Calculated properties

formula	symmetry	system	method	remark	net magnetization [μB/atom]
RuCoNi<sub>2</sub>(11-20)	P-6m2	slab thickness = 3.8 Å	BEEF-vdW	-	0.84
La3MnSe6	Cmc21	-	r²SCAN+rVV10	-	0.40
Cu<sub>2</sub>VO<sub>3</sub>(AsO<sub>4</sub>)	Cm	-	DFT-r2SCAN	-	0.00
Ba<sub>2</sub>Sb	I4/mmm	-	r²SCAN+rVV10	the magnetic order is undecided	0.00
Zn<sub>2</sub>Mn<sub>9</sub>O<sub>13</sub>	P-1	-	r²SCAN+U	-	0.00
FeSc2TiO6	P1	-	r²SCAN+U	-	0.00
ordered Y<sub>2</sub>In<sub>0.5</sub>Ga<sub>0.5</sub>	P2<sub>1</sub>/m	-	DFT-r2SCAN	-	0.31
Ni<sub>2</sub>Rh<sub>3</sub>O<sub>8</sub>	C2/m	-	r²SCAN+U	-	0.00